| Compound | Theory | Remark | ΦBn [eV] | ΦBp [eV] |
|---|---|---|---|---|
| tantalum hemicarbide (01-11)/Ba5Nb4O15(0001) interface | r2SCAN+rVV10 with HSE06 band edges | this method failed a lab check: a barrier's change between two metals on one substrate | 0.237 | 3.86 |
| vanadium diboride (10-12)/gallium antimonide (100) interface, lattice match 2 | r2SCAN+rVV10 with HSE06 band edges | this method failed a lab check: a barrier's change between two metals on one substrate | 0.546 | 0.0687 |
| Au3Cu on diamond(001) | r2SCAN with HSE06 band edges | this method failed its lab check | 4.41 | 0.88 |
| Zr2Se(010)/LaAsTe(100) interface | r2SCAN+rVV10 with HSE06 band edges | this method failed a lab check: a barrier's change between two metals on one substrate | 0.145 | 0.310 |